Calculated properties

At the optPBE-vdW level, Co4 Ni1 Pt3 (C222, no. 21) shows a volume of the unit cell (16 atoms) of 208.6 Å³ and a volume per atom of 13.03 Å³.
According to PET-OMat-S+D3(BJ) (machine-learned potential), Xe (Fmmm, no. 69) has a unit-cell volume of 546.0 Å³ and a number of atoms in the cell of 8.
According to DFT (r2SCAN), Mg3 Zr1 (P-3m1, no. 164) has a unit cell volume (Z = 2) of 183.8 Å³.
At the DFT (r2SCAN) level, B2 MnPd (remark: not the ground state) shows a cell volume V (2 atoms) of 30.10 Å³.
According to MACE-MPA-0 (machine-learned potential), Al1 Ga1 Pt2 Rh1 (Cmmm, no. 65) has a conventional cell volume of 298.6 Å³ and a number of formula units Z of 4.
At the hybrid DFT (HSE06) level, Sr2Ti3O8 (C2/m) shows a unit-cell volume (Z = 2) of 344.0 Å³ and a volume per atom of 13.23 Å³.
At the DFT (r2SCAN) level, Co1 Cr2 Ni6 (Fmmm, no. 69) shows a unit cell volume (36 atoms) of 396.0 Å³.
According to DFT (r2SCAN), N4 Nb1 Ti1 Zr2 (P4/mmm, no. 123) has a cell volume V of 89.24 Å³ and a number of formula units Z of 1.
According to AM05, Al1 Au1 Zr1 (Imma, no. 74) has a unit cell volume (12 atoms) of 212.7 Å³.
According to r2SCAN+rVV10, Al23 O7 (C2/m, no. 12) has a conventional cell volume of 1687 Å³ and a number of atoms in the cell of 120.
At the DFT (PBEsol) level, Hf1 O6 Ru1 Sn2 (I4/m, no. 87) shows a unit cell volume (Z = 2) of 251.6 Å³ and a volume per atom of 12.58 Å³.
At the PBE+D3(BJ) level, S1 Se1 Zr1 (P3m1, no. 156) shows a volume of the conventional unit cell of 68.83 Å³ and a number of formula units Z of 1.
At the r2SCAN+U level, LaCr2CmO6 (Pmc21) shows a unit cell volume (20 atoms) of 233.0 Å³.
At the Stillinger-Weber (force field) level, Cd4 S2 Se1 Te1 (I-4, no. 82) shows a unit-cell volume of 442.3 Å³, a number of formula units Z of 2 and a volume per atom of 27.65 Å³.
According to HSE06+D3, C6H5BrN2 (P-1, no. 2) has a unit cell volume (Z = 2) of 350.7 Å³.
According to DFT (r2SCAN), Ba2 Cl2 Mg1 O2 (I4/mmm, no. 139) has a cell volume V of 285.6 Å³ and a number of atoms in the cell of 14.
According to DFT (PBEsol), As2 Pd1 Pt1 Sr1 (P4/nmm, no. 129) has a conventional cell volume of 195.4 Å³ and a number of formula units Z of 2.
At the r2SCAN+SOC level, In4 Sr1 Y1 (I-4m2, no. 119) shows a conventional cell volume of 354.6 Å³, a number of atoms in the cell of 12 and a volume per atom of 29.55 Å³.
At the MACE-MPA-0 (machine-learned potential) level, Be1 Cd2 Mg1 Se2 Te2 (Cmm2, no. 35) shows a volume of the conventional unit cell of 459.5 Å³ and a number of atoms in the cell of 16.
According to r2SCAN+rVV10, (H3O)Cl·H2O (P21) has a conventional cell volume (16 atoms) of 165.4 Å³ and a volume per atom of 10.34 Å³.
At the DFT (PBEsol) level, Sb2 Se3 (P21/m, no. 11) shows a unit cell volume (Z = 2) of 283.9 Å³.
According to HSE06+D3, Br1 Se2 Tl5 (I4/mcm, no. 140) has a unit cell volume (32 atoms) of 926.1 Å³.
According to r2SCAN+rVV10, As4 Ge3 (P-43m, no. 215) has a unit cell volume (Z = 1) of 161.2 Å³ and a volume per atom of 23.03 Å³.
According to DFT (PBEsol), AuAg2Cl3 (Cmcm) has a conventional cell volume of 506.8 Å³, a number of formula units Z of 4 and a volume per atom of 21.12 Å³.